First-principles data

orthorhombic ZnInAlO4 (Cmcm, No. 63), (010) facet, terminated by 2 O over Zn, from the bulk band edges | r2SCAN | surface ionization energy: 7.84 eV